Calculated properties

Task: estimate the GGA-PBEsol result for L11 CuNi.
Answer: unit cell volume (hexagonal axes, Z = 3) 64.50 Å³ and volume per atom 10.75 Å³

Q: What does r²SCAN give for HfTiNbN3 (I4mm)?
A: The unit cell volume is 129.2 Å³ and the number of atoms in the cell is 12.

Task: estimate the r²SCAN result for Fe₅WP₃ (Amm2).
Answer: unit cell volume (Z = 2) 216.2 Å³

Task: estimate the r2SCANh result for Ti₂AgLaO₆ (P2/c).
Answer: unit cell volume 232.2 Å³ and number of atoms in the cell 20